First-principles data

rhombohedral YMg2Rh4Sn (R-3m) by DFT-r2SCAN => ħω_p (intraband, unscreened) 3.71 eV, lowest principal unscreened plasma frequency 3.57 eV, position of the lowest plasmon resonance 14.61 eV, LSPR quality factor −ε′/ε″ (λ = 633 nm) 0.04, αs (opaque sample) 43 %, VLT (10 nm film) 27 %
ScCo2Si2 (I4/mmm) by DFT-r2SCAN => ħω_p (intraband, unscreened) 4.13 eV, lowest principal unscreened plasma frequency 3.53 eV, position of the lowest plasmon resonance 19.14 eV, LSPR quality factor −ε′/ε″ (λ = 633 nm) 0.29, αs (opaque sample) 45 %, VLT (10 nm film) 40 %